Calculated properties

Within r2SCAN+rVV10, the (110) face of zincblende ZnS is found to have a surface formation energy of 0.69 J/m². trigonal ordered LiSr0.5Ca0.5Sb (P-3m1, #164) was studied in hybrid DFT (HSE06), where its calculated smallest direct gap equals 1.65 eV, its calculated band gap with SOC equals 0.84 eV and its calculated smallest direct gap including spin–orbit coupling (SOC) equals 1.50 eV. orthorhombic Pd3Tl2Te4 (Fddd, #70) was studied in hybrid DFT (HSE06), where its enthalpy of formation equals -0.45 eV per atom. tetragonal HfCu2Bi2O4S2 (I4/mmm, #139) was studied in DFT (r2SCAN), where its volume equals 14.5 Å3/atom. Within DFT (r2SCAN), monoclinic Y3Te2S2 (C2/m, #12) is found to have a √⟨v_F²⟩ of 5.97 10⁵ m/s, a plasma frequency along the a axis of 2.19 eV, a plasma energy along the b direction of 3.69 eV and a ħω_p,c of 2.47 eV. the YF3 (010)/SiB3 (010) heterojunction was studied in r2SCAN+rVV10 with HSE06 band edges, where its ΔE_v (YF3 relative to SiB3) equals -5.83 eV and its ΔE_c (YF3 relative to SiB3) equals 2.30 eV. Within DFT (r2SCAN), tetragonal AlZn4Hf5 (P4/mmm, #123) is found to have a density of states at the Fermi level of 0.36 per eV per atom. high-temperature clinopyroxene CrLiSi2O6 was studied in r2SCAN+U, where its separation of the two highest valence bands in the VBM spin channel equals 0.04 eV. Within HSE03, cubic BiHgSrNa (F-43m, #216) is found to have a CBM effective mass of 0.17 m0. Within r2SCAN + spin-orbit coupling, hole transport in hexagonal PdLaAs (P63/mmc, #194) (remark: The undoped crystal's own electrons and holes change the coefficient by 10 μV/K or more up to 10²⁰ per cm³ at 300 K, up to 10²⁰ at 600 K and up to 10²⁰ at 900 K, and the second set's often at heavier doping and lower temperature too. Those values, of which some even have their sign reversed, hang on the overlap, and on giving electrons and holes the same relaxation time. r2SCAN can close a real gap. HSE06 gives these bands no gap) is found to have a S (300 K, doping 1e+18 cm⁻³) of -8 uV/K, a S (300 K, doping 1e+20 cm⁻³) of 2 uV/K and a S (300 K, doping 1e+21 cm⁻³) of 14 uV/K. Within r2SCAN+rVV10, Ta2MoS2Se4 (P3m1) is found to have a volume of 21.5 Å3/atom. The (010) face of orthorhombic AuSrP (Cmc21, #36) (11.5 Å film) was studied in hybrid DFT (HSE06), where its surface ionization potential (IP) equals 4.27 eV. Gd7YNb8O32 (C2) was studied in hybrid DFT (HSE06), where its calculated bandgap energy equals 5.23 eV. Within hybrid DFT (HSE06), SrRu2GeAs (I4mm) is found to have an average DOS within approximately ±0.2 eV of the Fermi level of 0.371 states/eV per atom, a shear modulus (VRH average) of 67.88 GPa, a polycrystalline Young's modulus (Hill) of 162.9 GPa, a C11 of 228.9 GPa, a C12 of 65.71 GPa and a C13 of 44.81 GPa. tetragonal Pd5CoTe (P4/mmm, #123) (double counting: fixed, bands: r2scan, kelvin: 600) was studied in r2SCAN+DMFT at 600 K with a fixed double counting, paramagnetic, where its band gap of the paramagnetic state from DMFT equals 0.0 eV, its max. long-lived local moment m_z (DMFT, PM phase) equals 1.91 Bohr magnetons and its largest unscreened (instantaneous) local moment along one axis within DMFT equals 1.99 Bohr magnetons. Within DFT (r2SCAN), Cu2SiSeS2 (Imm2) is found to have a net spin moment of 0.00 μ_B/atom. Within DFT (r2SCAN), monoclinic BiCa2SrN3 (P21/m, #11) is found to have a maximum local magnetic moment of 0.23 Bohr magnetons, a saturation magnetic polarisation J_s of 0.00 T and a magnitude of the spin polarisation P at the Fermi energy of 0.00 %. Within DFT (r2SCAN), hexagonal Ru3Co (P-6m2, #187) (at 300 K) is found to have a heat-carrier mean free path (median) of 21 nm, a v_median of heat-carrying phonons of 2.2 km/s and a median τ_ph (heat carriers) of 9.4 ps. triclinic Fe16Ni5Zn3O32 (P1, #1) was studied in r2SCAN+U, where its volume equals 10.6 Å3/atom. Within DFT (r2SCAN), La6CoSn2 (Fm-3m) is found to have a 400–700 nm absorption cross section per volume of a sphere in water in the small-particle limit of 14 μm²/μm³ and a 700–1350 nm absorption cross section per volume of a sphere in water in the small-particle limit of 6.1 μm²/μm³. tetragonal ordered Zr0.25Ti0.75Ir (P4/mmm, #123) was studied in DFT (r2SCAN), where its net spin moment equals 0.00 μ_B/atom. Sr2La2CoFeO8 (Pm) was studied in hybrid DFT (HSE06), where its calculated bandgap energy equals 1.74 eV. amorphous Ge20Sb11Te69 was studied in r2SCAN with HSE06's shift (remark: a learned potential made the glass; this method failed a lab check: Tauc gap, between like materials), where its calculated optical gap E_opt from Tauc extrapolation equals 0.567 eV. Within r2SCAN+rVV10, GdYZr2Sb2 (I4mm) is found to have an average atomic basin volume of gadolinium from Bader analysis of 20.7 Å^3, an average atomic basin volume of yttrium from Bader analysis of 18.1 Å^3, an average atomic basin volume of zirconium from Bader analysis of 20.3 Å^3 and an average atomic basin volume of antimony from Bader analysis of 36.4 Å^3.